Task: estimate the r²SCAN result for AlSiCN in P3m1.
Answer: bulk modulus 192 GPa